Calculated properties

| compound | space group | functional | result |
|---|---|---|---|
| Ba2La2O5 | #62 | HSE | unit cell volume 744.8 Å³; number of formula units Z 4 |
| Mn2O6SbV | #14 | r²SCAN+U | unit-cell volume (20 atoms) 217.4 Å³; volume per atom 10.87 Å³ |
| ordered Hf2.5Ti1.5Cr3 | #6 | GGA-PBEsol | volume of the unit cell 220.1 Å³; number of atoms in the cell 14; volume per atom 15.72 Å³ |
| CTaZr | #157 | r²SCAN | unit cell volume 137.5 Å³; number of formula units Z 3 |
| C3Nb4Zr2 | #164 | PET-OMat-S (machine-learned potential) | unit cell volume 136.6 Å³; number of atoms in the cell 9 |
| Zr2VGe6 | C222 | HSE12s | conventional cell volume (18 atoms) 300.3 Å³ |
| C4Mo2NbTi | #12 | PET-OMAD-S (machine-learned potential) | conventional cell volume 164.8 Å³; number of atoms in the cell 16 |
| HfTaNb4 | Pm | r²SCAN | unit-cell volume (6 atoms) 111.9 Å³ |
| La4Mn2Ni5PtSi8 | #121 | r²SCAN | unit cell volume 671.7 Å³; number of atoms in the cell 40 |
| BaPtTe | #194 | PET-OMAD-S (machine-learned potential) | unit cell volume (6 atoms) 169.2 Å³; volume per atom 28.20 Å³ |
| Mg3Cd3La8Ge2 | I4/mmm | r²SCAN | cell volume V 950.0 Å³; number of formula units Z 2 |
| F6VZr | #194 | r²SCAN+U | unit cell volume (16 atoms) 271.4 Å³ |